Simulation summary

| formula | symmetry | method | volume of the unit cell (Z = 2) [Å³] |
|---|---|---|---|
| BaMgAsF | P4/nmm | r2SCAN meta-GGA | 185.7 |